Within r2SCAN with HSE06 band edges, the ZrIr3–4H-SiC(000-1) interface (remark: this method failed its lab check) is found to have an n-type SBH of 1.41 eV and a p-type SBH of 1.72 eV. Cr on Ga2AsP(001) was studied in r2SCAN with HSE06 band edges (remark: this method failed a lab check: a barrier's change between two contacts on one III–V crystal; this method failed a lab check: a barrier's change between two nitrides or other such compounds on Si or Ge), where its n-type SBH equals 1.12 eV and its p-type SBH equals 0.69 eV. Within r2SCAN with HSE06 band edges, ReSi on Si(001), with segregated Zr (remark: this method failed its lab check) is found to have an n-type SBH of 0.68 eV and a p-type SBH of 0.44 eV. the RhSb–AlN(10-10) interface was studied in r2SCAN with HSE06 band edges (remark: this method failed its lab check), where its n-type SBH equals 2.88 eV and its p-type SBH equals 2.73 eV. Au(001) on top of Sr-terminated SrHfO3(101) (orthorhombic perovskite type) was studied in r2SCAN+rVV10 with HSE06 band edges, where its n-type SBH equals 3.14 eV. 1L MoSe2 supported on Ag(111) was studied in r2SCAN+rVV10 with HSE06 band edges (remark: this method failed a lab check: a barrier's change between two contacts, against spectra), where its n-type SBH equals 0.438 eV and its p-type SBH equals 1.37 eV. Within r2SCAN with HSE06 band edges, the Mo5Si3–Si(111) interface, with interfacial Zn (remark: this method failed its lab check) is found to have an n-type SBH of 0.68 eV and a p-type SBH of 0.44 eV. Within r2SCAN+rVV10 with HSE06 band edges, orthorhombic MgTi2O5(110) covered by TiSi2(010) (Cmcm) (remark: this method failed a lab check: a barrier's change between two metals on one substrate) is found to have an n-type SBH of 0.62 eV and a p-type SBH of 3.83 eV. rhombohedral RbLaO2(0001) covered by cubic Al(111) was studied in r2SCAN+rVV10 with HSE06 band edges (remark: this method failed a lab check: a barrier's change between two metals on one substrate), where its n-type SBH equals 4.04 eV and its p-type SBH equals 0.703 eV. cubic MgO(100) covered by tetragonal TiAlN2(001) [rock salt (100)] was studied in r2SCAN+rVV10 with HSE06 band edges (remark: this method failed a lab check: a barrier's change between two metals on one substrate), where its n-type SBH equals 0.589 eV and its p-type SBH equals 6.10 eV. cubic CdTe(110) covered by hexagonal YGa2(10-11) was studied in r2SCAN+rVV10 with HSE06 band edges (remark: this method failed a lab check: a barrier's change between two metals on one substrate), where its n-type SBH equals 0.10 eV and its p-type SBH equals 1.19 eV. In_Si substitutional impurity at the MoSi2(110)∥Si(001) interface (1.12 × 10¹⁴ atoms per square centimeter) was studied in DFT-r2SCAN (remark: an idealized interface; this method failed its lab check), where its Schottky barrier height for electrons, φBn equals 0.60 eV and its valence-band Schottky barrier equals 0.18 eV. Within r2SCAN with hybrid band edges, a-Al0.9Ti0.1O1.55 deposited on 1L WS2 (remark: a learned potential made the glass; this method failed its lab check) is found to have an electron tunneling barrier of 1.70 eV and a hole tunneling barrier of 3.183 eV. cubic MgRh2O4(100) covered by tetragonal TiAl3(001) was studied in r2SCAN+rVV10 with HSE06 band edges (remark: this method failed a lab check: a barrier's change between two metals on one substrate), where its n-type SBH equals 1.76 eV and its p-type SBH equals 1.36 eV. Within r2SCAN with HSE06 band edges, the Au–BP(110) interface (remark: this method failed a lab check: a barrier's change between two contacts on one III–V crystal; this method failed a lab check: a barrier's change between two nitrides or other such compounds on Si or Ge) is found to have an n-type SBH of 1.14 eV and a p-type SBH of 0.803 eV. As measured, Au on BP has a Schottky barrier for holes of 0.87 eV (300 K, p-type). Within r2SCAN with HSE06 band edges, Pd3Sn on diamond(001) (remark: this method failed its lab check) is found to have an n-type SBH of 4.25 eV and a p-type SBH of 1.04 eV. tetragonal AlInP2(100) [zincblende (110)] covered by cubic Nb3Al2C(110) was studied in r2SCAN+rVV10 with HSE06 band edges (remark: this method failed a lab check: a barrier's change between two metals on one substrate), where its n-type SBH equals 0.91 eV and its p-type SBH equals 1.28 eV. TiC on H-terminated diamond(001) was studied in r2SCAN with HSE06 band edges (remark: this method failed its lab check), where its n-type SBH equals 4.92 eV and its p-type SBH equals 0.38 eV. monoclinic As2Se3(010) covered by rhombohedral PdCoO2(01-12) was studied in r2SCAN+rVV10 with HSE06 band edges (remark: this method failed a lab check: a barrier's change between two metals on one substrate), where its n-type SBH equals 1.03 eV and its p-type SBH equals 0.94 eV. Within r2SCAN with HSE06 band edges, the PtZn–Si(100) interface (remark: this method failed its lab check) is found to have an n-type SBH of 0.61 eV and a p-type SBH of 0.51 eV. Within r2SCAN+rVV10 with HSE06 band edges, cubic C(110) covered by tetragonal MnGa(110), fit 2 (remark: this method failed a lab check: a barrier's change between two metals on one substrate) is found to have an n-type SBH of 3.96 eV and a p-type SBH of 1.35 eV. Within r2SCAN+rVV10 with HSE06 band edges, tetragonal LaCuOS(001) covered by rhombohedral Pt3Te4(0001) (remark: this method failed a lab check: a barrier's change between two metals on one substrate) is found to have an n-type SBH of 2.26 eV and a p-type SBH of 0.59 eV. Within r2SCAN with HSE06 band edges, the RuO2–AlN(10-10) interface (remark: this method failed its lab check) is found to have an n-type SBH of 3.04 eV and a p-type SBH of 2.57 eV. Within r2SCAN+rVV10 with HSE06 band edges, RuAl(110) on top of LaPO4(001) (monazite type) is found to have an n-type SBH of 3.03 eV. Within r2SCAN with HSE06 band edges, the TiC–SiGe(110) interface (remark: this method failed its lab check) is found to have an n-type SBH of 0.64 eV and a p-type SBH of 0.40 eV. Within r2SCAN with HSE06 band edges, the TaRh3–AlN(000-1) interface (remark: this method failed its lab check) is found to have an n-type SBH of 2.40 eV and a p-type SBH of 3.21 eV. rhombohedral Ca2PI(0001) covered by cubic Ir(111), fit 2 was studied in r2SCAN+rVV10 with HSE06 band edges (remark: this method failed a lab check: a barrier's change between two metals on one substrate), where its n-type SBH equals 1.40 eV and its p-type SBH equals 0.927 eV. Within r2SCAN+rVV10 with HSE06 band edges, orthorhombic GeAsSe(001) covered by cubic K(110), fit 2 (remark: this method failed a lab check: a barrier's change between two metals on one substrate) is found to have an n-type SBH of 0.551 eV and a p-type SBH of 1.73 eV. Within r2SCAN+rVV10 with HSE06 band edges, cubic ZnSe(111)B covered by cubic PtIn2(111), fit 3 (remark: this method failed a lab check: a barrier's change between two metals on one substrate) is found to have an n-type SBH of 1.05 eV and a p-type SBH of 1.29 eV. Im-3m W(100) on I-42d SiO2(100), fit 4 was studied in r2SCAN+rVV10 with HSE06 band edges (remark: this method failed a lab check: a barrier's change between two metals on one substrate), where its n-type SBH equals 2.94 eV and its p-type SBH equals 4.89 eV. Experimentally, W on SiO2 (amorphous) has a Schottky barrier for electrons of 3.6 eV (film). Within r2SCAN+rVV10 with HSE06 band edges, monolayer WSSe (S side down) on Pt(110) (remark: this method failed a lab check: a barrier's change between two contacts, against spectra) is found to have an n-type SBH of 0.862 eV and a p-type SBH of 1.07 eV. orthorhombic PbBi2S4(001) covered by rhombohedral PtCoO2(01-12) was studied in r2SCAN+rVV10 with HSE06 band edges (remark: this method failed a lab check: a barrier's change between two metals on one substrate), where its n-type SBH equals -0.149 eV and its p-type SBH equals 1.43 eV.